Calculated properties

## BN [P63/mmc]
r²SCAN+rVV10 shifted to the HSE06 gap results
energy at which direct absorption first reaches 1 per micrometre: 5.42 eV
calculated absorption onset energy minus bandgap: 0.66 eV
energy at which direct absorption first reaches 10 per micrometre: 5.92 eV
589 nm absorption coefficient due to k-conserving transitions: 0.00 per μm
ideal solar cell efficiency η (thickness L = 0.5 μm, direct absorption): 0.0 %

## C8H10ClN3O2 [P-1]
r²SCAN+rVV10 shifted to the HSE06 gap results
energy at which direct absorption first reaches 1 per micrometre: 4.00 eV
calculated absorption onset energy minus bandgap: 0.05 eV
energy at which direct absorption first reaches 10 per micrometre: 4.51 eV
589 nm absorption coefficient due to k-conserving transitions: 0.00 per μm
ideal solar cell efficiency η (thickness L = 0.5 μm, direct absorption): 0.0 %

## Rb2MnP4O12 [P21/c]
r²SCAN+U shifted to the HSE06 gap results
energy at which direct absorption first reaches 1 per micrometre: 6.70 eV
calculated absorption onset energy minus bandgap: 1.13 eV
energy at which direct absorption first reaches 10 per micrometre: 8.27 eV
589 nm absorption coefficient due to k-conserving transitions: 0.00 per μm
ideal solar cell efficiency η (thickness L = 0.5 μm, direct absorption): 0.0 %

## SrCaSn2O6 [Pmc21]
r²SCAN shifted to the HSE06 gap results
energy at which direct absorption first reaches 1 per micrometre: 4.22 eV
calculated absorption onset energy minus bandgap: 0.40 eV
energy at which direct absorption first reaches 10 per micrometre: 4.65 eV
589 nm absorption coefficient due to k-conserving transitions: 0.00 per μm
ideal solar cell efficiency η (thickness L = 0.5 μm, direct absorption): 0.0 %